Task: estimate the r2SCAN+rVV10 result for CeHBr2 [R3m, #160].
Answer: bulk interlayer spacing 7.00 Å and minimum interlayer atom–atom distance 3.89 Å

Q: What does r2SCAN+rVV10 give for Sc(NO3)3 [P2_1/c, #14]?
A: The bulk interlayer spacing is 10.74 Å and the minimum interlayer atom–atom distance is 2.80 Å.